First-principles data

r2SCAN+U gives MgMnO<sub>6</sub>U (P4<sub>2</sub>nm) a Mn quadrupolar coupling magnitude of 15.6 MHz and a highest pure quadrupole resonance frequency of manganese of 4.56 MHz.

r2SCAN+U gives NiMn2O4 (Fdd2) a Mn quadrupolar coupling magnitude of 9.57 MHz and a highest pure quadrupole resonance frequency of manganese of 2.55 MHz.

r²SCAN gives NaO<sub>4</sub>Rb (P-1) a Na quadrupolar coupling magnitude of 1.49 MHz and a highest pure quadrupole resonance frequency of sodium of 0.822 MHz.

r²SCAN gives BaHfS3 (P4/mbm) a Hf quadrupolar coupling magnitude of 489 MHz and a highest pure quadrupole resonance frequency of hafnium of 105 MHz.

r²SCAN predicts that Mg3NiGa3Ge2 (P-62m) has a Ni quadrupolar coupling magnitude of 14.6 MHz, a highest pure quadrupole resonance frequency of nickel of 7.29 MHz, an electric field gradient V<sub>zz</sub> at Ga of -5.24 ×10²¹ V/m², a quadrupole asymmetry parameter for gallium of 0.42, a Ga quadrupolar coupling magnitude of 21.6 MHz and a highest pure quadrupole resonance frequency of gallium of 11.1 MHz.

r²SCAN gives CoHfZn<sub>3</sub> (P2<sub>1</sub>/m) a Co quadrupolar coupling magnitude of 44.8 MHz and a highest pure quadrupole resonance frequency of cobalt of 9.43 MHz.

r2SCAN+rVV10 gives As<sub>2</sub>K<sub>2</sub>NaSn (Ibam) a Na quadrupolar coupling magnitude of 1.16 MHz, a highest pure quadrupole resonance frequency of sodium of 0.580 MHz, an electric field gradient V<sub>zz</sub> at Sn of 1.44 ×10²¹ V/m², a quadrupole asymmetry parameter for tin of 0.47, an electric field gradient V<sub>zz</sub> at As of -17.1 ×10²¹ V/m² and a quadrupole asymmetry parameter for arsenic of 0.86.

r2SCAN+rVV10 gives C<sub>3</sub>H<sub>5</sub>BrN<sub>2</sub>O (P2<sub>1</sub>/c) a Br quadrupolar coupling magnitude of 71.0 MHz and a highest pure quadrupole resonance frequency of bromine of 36.3 MHz.